DFT results

When Ca₂Sr (Immm, orthorhombic) is calculated with r2SCAN, the magnetic moment is 0.00 μB per formula unit.
When MoTe₂ (P31m, trigonal) is calculated with r²SCAN+rVV10, the magnetic moment is 0.00 μB per formula unit.